As40Se32.3Te20.7Si7 glass was studied in a learned potential, where its density equals 4.429 g/cm³, its number density equals 31.810 atoms/nm³ and its mean coordination equals 2.560.
Within r²SCAN, the (10-2) surface of Na2Tl5Ag3Mg2Hg2S14 (P21) is found to have a surface ionization energy of 5.6 eV.